Calculated properties

Crystal	Space group	Theory	Result
Ca2FeAl2Si3O13	P21/m	r²SCAN+U	me* along a 46 m_e
nickel tetrachloroaluminate	C2/c	r²SCAN+U+rVV10	electron effective mass along the b axis 17 m_e
post-perovskite iron(III) oxide	Cmcm	r²SCAN+U	me* along a 0.82 m_e; electron effective mass along the b axis 6.0 m_e; me* along c 6.9 m_e
sodium uranium selenide Na3USe4	Cmmm	r²SCAN+rVV10	me* along c 3.2 m_e; me* along a 18 m_e; electron effective mass along the b axis 21 m_e
nickel oxide Ni5O8	Imm2	r²SCAN+U	electron effective mass along the b axis 1.3 m_e; me* along c 14 m_e; me* along a 30 m_e
potassium magnesium scandium sulfide KMgScS3	P21/m	r²SCAN+rVV10	electron effective mass along the b axis 0.48 m_e; me* along a 1.3 m_e; effective mass of electrons along the ab-plane normal 16 m_e
sodium silver uranium chloride NaAg2UCl8	P-1	r²SCAN+U	electron mass 2° off the [011] direction 6.1 m_e; electron effective mass at 3° from the normal to the bc plane 22 m_e; electron mass 15° off the [01−1] direction 40 m_e
PmBiO2Br2	P4mm	r²SCAN+rVV10	electron mass m* in the basal (ab) plane 0.26 m_e; me* along c 0.38 m_e
tetragonal SZO	I4/mcm	r²SCAN	electron mass m* in the basal (ab) plane 0.89 m_e; me* along c 0.50 m_e
CsVAt3	P63/mmc	r²SCAN+rVV10	electron mass m* in the basal (ab) plane 2.4 m_e; me* along c 3.5 m_e
C2H5Cd2N5O8S2	P-1	r²SCAN+rVV10	electron effective mass at 27° from the normal to the bc plane 0.60 m_e; electron mass 13° off the [11−1] direction 0.64 m_e; electron effective mass in a direction tilted 12 degrees from the c axis 0.80 m_e
TlCaSbI6	P312	r²SCAN+rVV10	electron mass m* in the basal (ab) plane 0.93 m_e; me* along c 0.47 m_e